Calculated properties

formula & space group & case & method & remark & result & experiment \\
\hline
MnAl7Nb8O31F & P1 & - & r²SCAN & - & V/N 12 Å3/atom & - \\
Rb3CoH6 & Fm-3m & - & r²SCAN & - & strong-absorption edge at α = 10 × 10⁴ cm⁻¹ 4.397 eV; R at 589 nm 10.15 %; n(589 nm) 1.935; absorption index k at 589 nm 0.000; n(193 nm) 1.372; absorption index k at 193 nm 0.794 & - \\
defect chalcopyrite CdGa₂Te₄ & I4̄ & - & r2SCAN+rVV10 & - & formation energy per atom -0.4 eV atom⁻¹ & - \\
BaGe₂NbN₅ & P2₁ & - & r²SCAN & - & ρ 5.25 g/cm3; energy above the lowest-energy combination of other phases 30 meV/atom; cohesive energy (E_coh) 5.14 eV atom⁻¹ & - \\
scandium manganese platinum carbide (Sc₂MnPtC) & P4/mmm & - & r²SCAN & - & D(E_F) 0.33 per eV per atom & - \\
C2H6O & Pc & - & r2SCAN+rVV10 & - & stiffness coefficient c44 3.9 GPa; stiffness coefficient c55 7.3 GPa; stiffness coefficient c66 7.0 GPa; stiffness coefficient c15 -3.0 GPa; stiffness coefficient c25 -1.0 GPa; stiffness coefficient c35 -5.2 GPa & - \\
zinc chromium fluoride (ZnCrF₆) & R3̄ & +2.4% uniaxial strain parallel to [0001] & HSE06 & - & magnetization M 0.2 μ_B/atom & - \\
intermetallic FeCo₃Pd₂ & P3̄m1 & (112̄0)-oriented surface, slab thickness = 7.8 Å & GGA-PBEsol & - & magnetization M 1.5 μ_B/atom & - \\
scandium manganese aluminum germanide (ScMn₆AlGe₅) & P6̄m2 & - & r²SCAN & - & plasma frequency ω_p 1.66 eV; RMS Fermi velocity 1.92 ×10⁵ m/s; λ × ρ_0 35.7 ×10⁻¹⁶ Ω m²; lowest plasma frequency ω_p 1.35 eV; highest plasma frequency ω_p in any direction 1.80 eV; product of bulk resistivity and mean free path (ρ_0λ) along the optimal axis 29.8 ×10⁻¹⁶ Ω m² & - \\
Al(001) on ZrO2(210) (polar orthorhombic hafnia structure) & - & - & r2SCAN+rVV10 with HSE06 band edges & - & n-type SBH 1.60 eV & Al on ZrO2: Schottky barrier for electrons = 1.6 eV (film, internal photoemission) \\
barium magnesium copper phosphide (Ba₂Mg₂CuP₃) & P6₃/mmc & at T = 600 K & r²SCAN & - & median mean free path (MFP) of heat-conducting phonons 4.6 nm; κ-weighted median phonon speed 2.4 km/s; median τ of heat-carrying phonons 3.2 ps & - \\
GaS & C2/m & - & HSE06 & - & calculated monolayer band gap 3.34 eV & - \\
BeSiSb2 & I-42d & - & GGA-PBEsol & - & m_e* 0.29 m0 & - \\
gallium aluminum selenide (GaAlSe₃) & C2/m & 2D sheet, layer count 2 & MACE-MPA-0+D3(BJ) (machine-learned potential) & - & cleaving energy 0.3 J/m2 & - \\
W2MoSe6 & P-6m2 & - & r2SCAN+rVV10 & - & formation energy per atom -0.7 eV atom⁻¹ & - \\
BaAu₂SiS₄ & I222 & - & HSE06 & - & ε_∞ 5.61; n 2.37; optical birefringence 0.178; sub-bandgap reflectance 0.165; electronic polarisability 27.7 Å³ per formula unit & - \\
intermetallic BaMg₃Au & Pm3̄m & - & r²SCAN & - & magnetization M 0.2 μ_B/atom & - \\
intermetallic InGa₆ & P4/nbm & - & r²SCAN & - & orbital-resolved DOS at E_F for In 5s (eV⁻¹ per In atom) 0.23; orbital-resolved DOS at E_F for In 5p (eV⁻¹ per In atom) 0.16; orbital-resolved DOS at E_F for Ga 4s (eV⁻¹ per Ga atom) 0.080; orbital-resolved DOS at E_F for Ga 4p (eV⁻¹ per Ga atom) 0.35 & - \\
strontium silver bismuth antimonide (Sr₂Ag₄BiSb₃) & C222 & - & optB88-vdW & - & DOS near E_F (about ±0.4 eV) 0.245 states/eV per atom & - \\
C12H12CdCl2N2 & C2/c & - & r2SCAN+SOC & - & spin splitting ΔE_VB 0.00 meV; valence-band spin-splitting coefficient α 0.00 eV Å; SOC-induced conduction-band spin splitting 0.00 meV; conduction band spin splitting parameter α_c 0.00 eV Å & - \\
protactinium palladium silicide (Pa₃Pd₂Si₄) & C2/m & - & r²SCAN & - & average interband contribution to Im(ε) in the 800–2500 nm range 36 & - \\
titanium vanadium aluminum carbide (Ti₂VAlC) & P4/mmm & - & r²SCAN & - & magnetization M 0.0 μ_B/atom & - \\
intermetallic WCrIr₆ & P6̄m2 & - & r²SCAN & - & plasma frequency ω_p 5.12 eV; RMS Fermi velocity 4.82 ×10⁵ m/s; λ × ρ_0 9.83 ×10⁻¹⁶ Ω m²; lowest plasma frequency ω_p 4.76 eV; highest plasma frequency ω_p in any direction 5.78 eV; product of bulk resistivity and mean free path (ρ_0λ) along the optimal axis 7.39 ×10⁻¹⁶ Ω m² & - \\
Na2Cd2PoO6 & C2/m & - & r²SCAN & - & formation energy relative to the convex hull 12 meV/atom; cohesive energy (E_coh) 3.42 eV atom⁻¹; ρ 6.11 g/cm3; formation energy with SOC -1.222 eV atom⁻¹ & - \\
nickel chromium telluride (NiCrTe₃) & R3̄ & - & r²SCAN & - & average Bader charge of Ni 0.29 e; average Bader charge of Cr 0.95 e; average Bader charge of Te -0.41 e & - \\
barium yttrium gallium telluride (Ba₂YGaTe₅) & Cmc2₁ & - & r2SCAN and r2SCAN+rVV10 & - & ε_∞ 7.57; ε_0 − ε_∞ 6.47; n 2.75; optical birefringence 0.195; sub-bandgap reflectance 0.218; electronic polarisability 52.2 Å³ per formula unit & - \\
zinc indium fluoride (ZnInF₄) & P1 & - & HSE06 & - & ε_∞ 3.02; n 1.74; optical birefringence 0.195; sub-bandgap reflectance 0.073; electronic polarisability 7.16 Å³ per formula unit & - \\
FeIr4 & C2/m & -1% biaxial strain in the (001) plane & GGA-PBEsol & - & calculated E_gap 0.0 eV & - \\
magnesium platinum silicide (Mg₃Pt₄Si₂) & C2/m & - & r²SCAN & - & Si-site V_zz 3.23 ×10²¹ V/m²; asymmetry parameter η of the Si EFG tensor 0.82 & - \\
zirconium palladium silicide (Zr₂PdSi₂) & Immm & - & SevenNet-0 (machine-learned potential) & - & formation energy per atom -0.9 eV atom⁻¹ & - \\
F-43m CuCl(110) on I-42d CuInS2(110) & - & - & HSE06 & this method missed its lab check & valence band discontinuity ΔE_v (positive if higher in CuCl) 0.12 eV; conduction band discontinuity ΔE_c (positive if higher in CuCl) 1.28 eV & - \\
C6H6LiNO4 & P21/c & - & r2SCAN+rVV10 & - & average on-site force constant of Li 83 N/m; average on-site force constant of C 815 N/m; average on-site force constant of O 425 N/m; average on-site force constant of N 812 N/m; average on-site force constant of H 239 N/m & - \\